Calculated properties

DFT-r2SCAN predicts that Ca2Pd3As3 (space group Immm) has a real part of the relative permittivity at 633 nm of -0.26 and an imaginary relative permittivity (2nk) at 633 nm of 13. DFT-r2SCAN gives TaPt6Al (space group P4/mmm) a real part of the relative permittivity at 633 nm of 17 and an imaginary relative permittivity (2nk) at 633 nm of 32. DFT-r2SCAN gives Sr6ZnIn5 (space group Cmmm) a real part of the relative permittivity at 633 nm of -6.9 and an imaginary relative permittivity (2nk) at 633 nm of 11. DFT-r2SCAN gives telluropalladinite (Pd9Te4) a real part of the relative permittivity at 633 nm of -5.5 and an imaginary relative permittivity (2nk) at 633 nm of 16. DFT-r2SCAN predicts that Ba4PdAu2 (space group C2/m) has a real part of the relative permittivity at 633 nm of -4.4 and an imaginary relative permittivity (2nk) at 633 nm of 8.5. DFT-r2SCAN predicts that Pd3Al7 (space group Im-3m) has a real part of the relative permittivity at 633 nm of 2.2 and an imaginary relative permittivity (2nk) at 633 nm of 26. DFT-r2SCAN gives BaCoSi2 (space group Pmmn) a real part of the relative permittivity at 633 nm of -1.8 and an imaginary relative permittivity (2nk) at 633 nm of 13. DFT-r2SCAN predicts that La2NiRhZn4 (space group Amm2) has a real part of the relative permittivity at 633 nm of 3.1 and an imaginary relative permittivity (2nk) at 633 nm of 18.